Formula & Symmetry & System & Functional & Remark & Result & observed \\
\hline
Ca$_{2}$MgIr$_{3}$Ge$_{4}$ & P$\bar{4}$m2 & Mössbauer hyperfine parameters of 193Ir & r2SCAN & - & mean isomer shift against Ir metal 0.58 mm/s & - \\
MnCo3Ga4 & P4/mmm & +2% uniaxial strain along [001] & r2SCAN & - & net moment 0.57 μB per atom & - \\
NbPdSe5 & Cmcm & - & r2SCAN+rVV10 & - & colour CIELAB (L*) 74; colour CIELAB (a*) -1; colour CIELAB (b*) 8; colour CIELAB (C*) 8 & - \\
Li3ClI2 & Imm2 & - & PBEsol & - & energy of formation -1.52 eV per atom & - \\
ZnAlSbSe & R3m & - & r2SCAN+rVV10 & - & density 4.69 g/cm³; energy above competing phases 33 meV/atom; cohesive energy 3.23 eV/atom & - \\
BaTi$_{2}$O$_{5}$ & C2 & valence-band holes & r2SCAN with spin–orbit coupling & - & Seebeck coefficient at 600 K (doping 1e+18 per cm³) 711 μV/K; Seebeck coefficient at 600 K (doping 1e+19 per cm³) 513 μV/K; Seebeck coefficient at 600 K (doping 1e+20 per cm³) 314 μV/K; Seebeck coefficient at 600 K (doping 1e+21 per cm³) 117 μV/K & - \\
Y3CuAg2 & P4/mmm & - & r2SCAN & - & volume 22.8 Å³ per atom & - \\
KLaO2 & R-3m & at 300 K & r2SCAN & - & cubic forces at classical thermal displacements percent of harmonic 19; four phonon percent of heat carrying phonons scattering 10; tunnelling percent of conductivity 4 & - \\
YbNi4Cd & F-43m & -3% biaxial strain in the (111) plane & r2SCAN & - & lowest optical phonon at the zone centre (negative if imaginary) 126.6 cm⁻¹ & - \\
2H-SnS$_{2}$ & - & P substitutional on S (PS) & r2SCAN+rVV10 with HSE06 band edges & further charges may be stable & transition level above valence band (+3/+1) 1.01 eV; transition level below conduction band (+3/+1) 1.31 eV; transition level above valence band (+1/0) 1.04 eV; transition level below conduction band (+1/0) 1.28 eV; transition level above valence band (0/-1) 1.15 eV; transition level below conduction band (0/-1) 1.17 eV & - \\
YTaCo$_{4}$B$_{4}$ & P4/mmm & - & r2SCAN & - & mean Bader basin volume (Y) 13.6 Å³; mean Bader basin volume (Ta) 11.9 Å³; mean Bader basin volume (Co) 10.5 Å³; mean Bader basin volume (B) 9.5 Å³ & - \\
TlYOSe & P4/nmm & - & r2SCAN+rVV10 & - & nearest neighbours (Y–O) 2.21 Å; nearest neighbours (Tl–Se) 3.19 Å & - \\
CaLa$_{5}$Se$_{6}$ & C2/m & - & r2SCAN+rVV10 & - & colour CIELAB (L*) 53; colour CIELAB (a*) -8; colour CIELAB (b*) 19; colour CIELAB (C*) 21 & - \\
Na$_{3}$ReCl$_{7}$ & Cm & - & r2SCAN+rVV10 shifted to the HSE06 gap & - & refractive index at long wavelengths 1.72; electronic permittivity 2.94; refractive index at 589 nm 1.76; birefringence at long wavelengths 0.012; birefringence at 589 nm 0.016; Abbe number 20 & - \\
YAcCr$_{2}$O$_{8}$ & F222 & - & r2SCAN+U & - & energy above hull 59 meV/atom; density 5.19 g/cm³; formation energy with spin-orbit coupling -2.749 eV/atom & - \\
NbPd$_{2}$Pt & Pmmn & - & r2SCAN & - & field gradient Vzz (Nb) 4.20 ×10²¹ V/m²; field gradient's asymmetry (Nb) 0.64; quadrupole coupling size (Nb) 32.5 MHz; highest NQR line (Nb) 5.24 MHz & - \\
orthorhombic Cu$_{2}$ZnSiSe$_{4}$ & - & Sb substitutional on Si (SbSi), 1 in every 4 substituted & LDA & doubtful: the moment doesn't fit the electron count, so bands are partly filled on this k-mesh & calculated widest gap near the Fermi level 0.398 eV; calculated gap between filled and empty levels 0.000 eV & undoped Cu2ZnSiSe4 (wurtz-stannite, Pmn21): band gap 2.2 eV (indirect, E parallel to c, extrapolated to 0 K) \\
CaYGa & Cmcm & - & r2SCAN & - & site moments (Ca) 0.03 μB & - \\
Ca$_{2}$Mn$_{2}$P$_{2}$N & C2/m & - & r2SCAN & - & volume 17.0 Å³ per atom & - \\
NbMoAuAl$_{5}$ & Pmm2 & - & PBEsol & - & energy of formation -0.37 eV per atom & - \\
monoclinic TlReO$_{4}$ & - & - & r2SCAN & - & energy above hull 0.0 meV/atom; cohesive energy 5.16 eV/atom; density 6.97 g/cm³; formation energy with spin-orbit coupling -1.614 eV/atom & TlReO4 (phase not stated): density 6.89 g/cm³ \\
Ba2Sr2Zn3 & R-3m & - & r2SCAN & - & interband ε2 (0.5 eV) 75; interband ε2 (0.75 eV) 43; interband ε2 (1 eV) 26; interband ε2 (1.25 eV) 17; interband ε2 (1.5 eV) 12; interband ε2 (2 eV) 9.6 & - \\
Sc$_{3}$Ge$_{2}$S & Immm & - & r2SCAN & - & energy of formation -1.25 eV per atom & - \\
Al$_{3}$O$_{4}$ & P$\bar{3}$ & - & r2SCAN & - & energy of formation -3.06 eV per atom & - \\